## HgZn3S3Te [R3m]
r2SCAN results
cell volume V (hexagonal axes, 24 atoms): 552.6 Å³

## Au3Zn2Al [Cmmm]
PBEsol results
conventional cell volume (12 atoms): 185.9 Å³

## Si$_{2}$CGe [P$\bar{4}$m2, #115]
MACE-MPA-0 (machine-learned potential) results
remark: doubtful: it relaxed to a cell whose proportions differ from the given one's by over 8%
unit cell volume (4 atoms): 59.43 Å³
volume per atom: 14.86 Å³

## Tl2BaSnSe4 [I-42m]
r²SCAN+rVV10 results
volume of the conventional unit cell (16 atoms): 481.3 Å³

## Cs$_{2}$NaMoF$_{6}$ [Fm$\bar{3}$m, #225]
PBEsol results
unit cell volume (Z = 4): 680.8 Å³

## Sc$_{5}$ZrN$_{6}$ [C2/m, #12]
r2SCAN results
conventional cell volume: 275.3 Å³
number of atoms in the cell: 24

## CdZn2O3 [Cm]
RPBE results
volume of the conventional unit cell (Z = 4): 341.9 Å³

## NiAgCu$_{2}$ [P2/m, #10]
PBEsol results
unit-cell volume: 49.86 Å³
number of formula units Z: 1

## NbVO$_{5}$ [Ama2, #40]
r²SCAN+D3(BJ)-ATM results
volume of the conventional unit cell: 563.7 Å³
number of atoms in the cell: 28
volume per atom: 20.13 Å³

## RbPd2Sb2 [I4/mmm]
r2SCAN results
volume of the conventional unit cell: 280.0 Å³
number of atoms in the cell: 10
volume per atom: 28.00 Å³

## HgCd2Se2S [Cmc21]
r²SCAN+rVV10 results
volume of the conventional unit cell (Z = 4): 658.3 Å³

## Ga5AlP4As2 [P3m1]
MACE-MPA-0 (machine-learned potential) results
volume of the unit cell (12 atoms): 260.8 Å³

## W$_{2}$Al [P4$_{2}$/mnm, #136]
r2SCAN results
volume of the conventional unit cell (Z = 10): 454.8 Å³
volume per atom: 15.16 Å³

## NaF$_{5}$ [I4$_{1}$/amd, #141]
PBEsol results
unit-cell volume (24 atoms): 321.2 Å³

## In$_{4}$AlBN$_{6}$ [P3m1, #156]
PBEsol results
cell volume: 157.4 Å³
number of atoms in the cell: 12

## stannite Cu$_{2}$BeSnS$_{4}$
HSE06 results
unit cell volume (Z = 2): 295.8 Å³
volume per atom: 18.49 Å³

## GeSi3 [R3m]
GFN1-xTB (tight binding) results
volume of the conventional unit cell (hexagonal axes, 12 atoms): 270.4 Å³

## V$_{5}$Zn$_{2}$Ga$_{2}$ [C2/m, #12]
r2SCAN results
unit cell volume (Z = 2): 254.0 Å³

## boron arsenide [P6$_{3}$/mmc, #194]
r²SCAN+rVV10 results
conventional cell volume: 73.46 Å³
number of atoms in the cell: 4

## CsHgNO$_{3}$Cl$_{2}$ [P6$_{3}$/mmc, #194]
PBEsol results
cell volume (16 atoms): 347.1 Å³

## Na2BaTeCl2 [P-3m1]
vdW-DF-cx results
cell volume: 190.4 Å³
number of atoms in the cell: 6

## LiGeSbSe$_{3}$ [Pmn2$_{1}$, #31]
r²SCAN+rVV10 results
cell volume V (12 atoms): 274.6 Å³

## aluminum [Fm$\bar{3}$m, #225]
EAM (force field) results
unit-cell volume: 65.55 Å³
number of atoms in the cell: 4
volume per atom: 16.39 Å³

## C11H14ClN3O2S [P-1]
r²SCAN+rVV10 results
conventional cell volume: 616.3 Å³
number of formula units Z: 2

## K$_{2}$Tl$_{2}$Te$_{2}$Se [C2/m, #12]
r²SCAN+rVV10 results
volume of the conventional unit cell (14 atoms): 525.6 Å³

## BaSr(O$_{2}$)$_{2}$ [P2$_{1}$/m, #11]
r²SCAN+rVV10 results
cell volume V: 181.2 Å³
number of atoms in the cell: 12

## NiAuAg6In4 [Cm]
r2SCAN results
conventional cell volume: 438.1 Å³
number of formula units Z: 2

## Ca2GeF8 [C2/m]
PBEsol results
conventional cell volume: 284.0 Å³
number of atoms in the cell: 22

## CuGeSbTe [R3m, #160]
HSE12s results
unit-cell volume (hexagonal axes): 329.0 Å³
number of atoms in the cell: 12

## ZrSi$_{3}$O$_{8}$ [P$\bar{4}$m2, #115]
r2SCAN results
volume of the conventional unit cell (Z = 1): 237.9 Å³
volume per atom: 19.82 Å³

## Rb$_{2}$CuFeCl$_{6}$ [I4/mmm, #139]
r²SCANh results
unit cell volume (20 atoms): 479.8 Å³

## LuRhPdBi [F$\bar{4}$3m, #216]
r2SCAN results
conventional cell volume (Z = 4): 306.4 Å³